We ran PBE+D3 on C3SeBr (space group C2/c) and found that its formation energy is 0.37 eV/atom.